DFT results

According to DFT-LDA, PbCd₅Te₅S [R3] (remark: doubtful: it includes the strain energy of another functional's geometry) has a ΔH_mix relative to PbCd₅S₆ (R3) and PbCd₅Te₆ (R3) of 16.88 meV/atom.